Calculated properties

## CaTm2S4 (Pnma, No. 62)
r2SCAN results
vibrational free energy (50 K): 35 meV/atom
vibrational free energy (100 K): 31 meV/atom
vibrational free energy (200 K): 15 meV/atom
vibrational free energy (298 K): -13 meV/atom
vibrational free energy (600 K): -139 meV/atom
vibrational free energy (1000 K): -365 meV/atom

## Pd3Sb (I4/mmm)
r2SCAN results
electrons per atom (filled shells, Pd 4d): 9.4
band centre from the Fermi level (filled shells, Pd 4d): -2.86 eV
electrons per atom (filled shells, Sb 5s): 1.6
band centre from the Fermi level (filled shells, Sb 5s): -9.86 eV
electrons per atom (filled shells, Sb 5p): 3.1
band centre from the Fermi level (filled shells, Sb 5p): -4.66 eV

## CaMg3Zn8 (P3m1)
r2SCAN results
interband ε2 (0.5 eV): 127
interband ε2 (0.75 eV): 96
interband ε2 (1 eV): 58
interband ε2 (1.25 eV): 52
interband ε2 (1.5 eV): 42
interband ε2 (2 eV): 28

## BaZnBi2 (P4/nmm, No. 129)
r2SCAN+rVV10 results
mean Bader charge (Ba): 1.25 e
mean Bader charge (Zn): 0.21 e
mean Bader charge (Bi): -0.73 e

## KAgTe (P-6m2, No. 187)
PET-MAD-S 1.6 (machine-learned potential) results
lowest optical phonon at the zone centre (negative if imaginary): 59.68 cm⁻¹
mean lattice thermal conductivity at 300 K: 1.616 W/(m K)
lattice thermal conductivity across the c axis at 300 K: 2.076 W/(m K)
lattice thermal conductivity along the c axis at 300 K: 0.695 W/(m K)
mean lattice thermal conductivity at 300 K with a single isotope of each element: 1.625 W/(m K)

## Cu2MgSiTeSe3 (Cm, No. 8)
r2SCAN results
vibrational free energy (50 K): 31 meV/atom
vibrational free energy (100 K): 26 meV/atom
vibrational free energy (200 K): 5 meV/atom
vibrational free energy (298 K): -26 meV/atom
vibrational free energy (600 K): -166 meV/atom
vibrational free energy (1000 K): -410 meV/atom

## Cu2CdGeSe3S (Cm, No. 8)
r2SCAN results
electron Frohlich coupling: 0.117
electron polaron binding: 2.9 meV
electron polaron mass: 0.065 m_e
hole Frohlich coupling: 0.361
hole polaron binding: 8.9 meV
mean longitudinal polar phonon: 25 meV

## trifluorosilane (Cmc21, No. 36), at 6 GPa
DD-r2SCANH results
theoretical band gap: 13.59 eV

## MnCo (Pm-3m, No. 221)
r2SCAN results
volume: 11.5 Å³/atom

## HgGaPaCl6 (P-31c, No. 163)
r2SCAN+rVV10 results
formation energy: -1.54 eV/atom

## Si5GeSn4 (I-4m2, No. 119), Al-for-Si substitution (Al_Si) (site 3 of 3), 1 out of 15
LDA results
remark: doubtful: it includes the strain energy of another functional's geometry
substitution energy: 0.19 eV

## K2DyBiS4 (P2/m, No. 10)
r2SCAN+rVV10 results
remark: 4f levels left out
energy above hull: 1 meV/atom
density: 4.60 g/cm³
formation energy with spin-orbit coupling: -1.541 eV/atom

## Ni2Cu3Au4 (I4/mmm, No. 139), double counting: fixed, bands: pbesol, kelvin: 600
PBEsol+DMFT at 600 K with a fixed double counting results
magnetic ions' share of the states at the poorer edge of the gap by DMFT, taken as 0 if there is no gap or a wide band sets it: 0.00 %

## SrPtIrO6 (P312, No. 149)
r2SCAN results
rms displacement along one axis at 0 K (Sr): 0.041 Å
rms displacement along one axis at 0 K (Pt): 0.028 Å
rms displacement along one axis at 0 K (Ir): 0.028 Å
rms displacement along one axis at 0 K (O): 0.056 Å

## Ba2Cu2NpS5 (C2/m, No. 12), 237Np Mössbauer spectroscopy
r2SCAN results
isomer shift against NpAl2 (Np): 3 mm/s

## PdGeF6 (P-31c), at 300 K
r2SCAN results
lattice thermal conductivity: 6.4 W/(m K)
isotopically pure lattice thermal conductivity: 6.4 W/(m K)
lattice thermal conductivity in 100 nm grains: 4.0 W/(m K)
lattice thermal diffusivity: 2.3 mm²/s
isochoric heat capacity: 2.77 MJ/(m³ K)
heat capacity weighted anharmonic linewidth percent of frequency: 2.2